r²SCAN+rVV10 predicts that La4Ag3Sb8 (I-42m) has a product of resistivity and electron mean free path along the least favourable axis of 49.4 ×10⁻¹⁶ Ω m². HSE predicts that CmAlH6 (R-3m) has a computed band gap of 3.02 eV. r²SCAN predicts that F2HNa (#58) has a conduction-band density-of-states effective mass of 0.60 m0, a CB effective density of states at 300 K of 1.2e+19 cm^-3, a CB1–CB2 separation of 4.51 eV, an effective mass of holes of 13 m0, a m_dh* of 30 m0 and an effective DOS N_v (T = 300 K) of 4.1e+21 cm^-3. r²SCAN gives InPd2Pt5 (#55) an interband ε_2 at 3 eV of 11 and an interband ε_2 at 5 eV of 4.9.